First-principles data

When Mo on In's site next to a vacancy of In in bixbyite In2O3 [Ia-3] is calculated with r²SCAN (remark: at or just beyond a band edge in HSE06), the acceptor ionization energy (0/1-) is 2.11 eV.
We ran r²SCAN on interstitial K in amorphous TeO2 (mean over sites) (remark: the same calculation in HSE06 failed its lab check; a learned potential made the glass) and found that its (1+/0) defect level above the top of the valence band is 2.42 eV.
We ran r2SCAN with HSE06 band edges on Co on Hf's site in HfV2O7 [Pa-3] (remark: further charges may be stable) and found that its (2+/1+) defect level above the top of the valence band is 0.61 eV, its (2+/1+) defect level below the bottom of the conduction band is 3.53 eV, its (1+/0) defect level above the top of the valence band is 0.89 eV, its donor ionization energy (1+/0) is 3.25 eV, its acceptor ionization energy (0/1-) is 1.67 eV and its (0/1-) defect level below the bottom of the conduction band is 2.47 eV.
When F on O's site in Sb2(SO4)3 [P21/c] (site 4e at 0.09 0.55 0.24) is calculated with DD-RSH-CAM, the (1+/1-) defect level above the top of the valence band is 4.14 eV and the (1+/1-) defect level below the bottom of the conduction band is 3.09 eV.
We ran DD-RSH-CAM on Cl replacing S (Cl_S) in RbAg3S2 [C2/m, monoclinic] (4i Wyckoff site with reduced coordinates (0.48, 0, 0.77)) and found that its (1+/0) defect level above the top of the valence band is 1.53 eV and its donor ionization energy (1+/0) is 0.02 eV.
We ran HSE on K replacing Ba (K_Ba) in BaCaMgSbP [Cmc21, orthorhombic] and found that its acceptor ionization energy (0/1-) is 0.04 eV and its (0/1-) defect level below the bottom of the conduction band is 1.26 eV.
We ran r2SCAN+rVV10 with HSE06 band edges on a missing H atom (v_H) in PrErH2Cl4 [P-6m2, hexagonal] (Wyckoff 1f, x = 2/3, y = 1/3, z = 0.5) (remark: further charges may be stable; 4f levels left out) and found that its (1+/0) defect level above the top of the valence band is 3.42 eV, its donor ionization energy (1+/0) is 1.58 eV, its acceptor ionization energy (0/1-) is 4.82 eV and its (0/1-) defect level below the bottom of the conduction band is 0.18 eV.
When the Sn–Y complex (Sn_Hf–Y_Hf) in monoclinic HfO2 [P21/c, monoclinic] is calculated with r²SCAN, the acceptor ionization energy (0/1-) is 0.04 eV and the (1-/3-) defect level above the top of the valence band is 4.03 eV.
When Sr on the Sn site (Sr_Sn) in SrSnO3 [Imma, orthorhombic] is calculated with r2SCAN with HSE06 band edges (remark: further charges may be stable; The perfect crystal gains by a distortion that a defect or a carrier set off in another calculation, so it is probably unstable at 0 K, and these numbers are for the undistorted form), the (1-/2-) defect level above the top of the valence band is 1.44 eV and the (1-/2-) defect level below the bottom of the conduction band is 2.03 eV.
We ran HSE on interstitial Co in amorphous Zr2Al2O7 (mean over sites) (remark: this method failed its lab check; a learned potential made the glass) and found that its (3+/2+) defect level above the top of the valence band is 1.09 eV, its (3+/2+) defect level below the bottom of the conduction band is 4.19 eV, its (2+/1+) defect level above the top of the valence band is 3.39 eV and its (2+/1+) defect level below the bottom of the conduction band is 1.88 eV.
We ran r2SCAN+rVV10 with HSE06 band edges on Fe replacing Ga (Fe_Ga) in wurtzite GaSb [P63mc, hexagonal] and found that its acceptor ionization energy (0/1-) is 0.14 eV and its (0/1-) defect level below the bottom of the conduction band is 0.60 eV.
When N replacing O (N_O) in ferroelectric SrBi2Ta2O9 (on the 8b lattice site at 0.16, 0.32, 0.48) is calculated with r2SCAN with HSE06 band edges (remark: further charges may be stable), the (3+/1-) defect level above the top of the valence band is 1.86 eV and the (3+/1-) defect level below the bottom of the conduction band is 1.89 eV.
We ran r2SCAN with HSE06 band edges on Ti vacancy in TiO2(B) [C2/m] (site 4i at 0.19 0 0.78) and found that its (1-/2-) defect level above the top of the valence band is 2.10 eV, its (1-/2-) defect level below the bottom of the conduction band is 2.28 eV, its (2-/4-) defect level above the top of the valence band is 2.18 eV and its (2-/4-) defect level below the bottom of the conduction band is 2.20 eV.
When C replacing Sb (C_Sb) in GaAlSb2 [R3m, rhombohedral] (Wyckoff position 3a (0, 0, 0.12)) is calculated with r2SCAN+rVV10 with HSE06 band edges, the acceptor ionization energy (0/1-) is 0.03 eV and the (0/1-) defect level below the bottom of the conduction band is 1.02 eV.
We ran DD-RSH-CAM on Mg replacing La (Mg_La) in La4N2Se3 [C2/c, monoclinic] (Wyckoff site 8f, x = 0.16, y = 0.42, z = 0.57) and found that its (3+/2+) defect level above the top of the valence band is 0.98 eV and its (3+/2+) defect level below the bottom of the conduction band is 1.62 eV.
We ran r2SCAN+rVV10 with HSE06 band edges on Zn on Ga's site in AgMg2GaTe4 [I-42m] and found that its acceptor ionization energy (0/1-) is 0.14 eV and its (0/1-) defect level below the bottom of the conduction band is 2.03 eV.